Calculated properties

amorphous Sr–Al–Si–Ta–O (14.1 at.% Sr, 8 at.% Al, 8 at.% Si, 8 at.% Ta and 62 at.% O) by HSE06 (remark: a learned potential made the glass) → theoretical band gap Eg including band-tail states 5.096 eV
amorphous Al70Ta19Si11 oxide by HSE06 (remark: a learned potential made the glass) → theoretical band gap Eg including band-tail states 5.136 eV
amorphous Si–Y–Al–O (21.1 at.% Si, 12.2 at.% Y, 2.5 at.% Al and 64.2 at.% O) by HSE06 (remark: a learned potential made the glass) → theoretical band gap Eg including band-tail states 5.859 eV
amorphous Si–Mg–O–N (30.4 at.% Si, 7.1 at.% Mg, 51.2 at.% O and 11.2 at.% N) by HSE06 (remark: a learned potential made the glass) → theoretical band gap Eg including band-tail states 4.857 eV